Simulation summary

Bi₅Al₃Br₁₂ (space group R32, #155) was studied in r2SCAN+D4, where its magnetic moment equals 0.00 μ_B/atom.